- Al2Rh3Fe (P4/mmm): HISS theoretical band gap 0.00 eV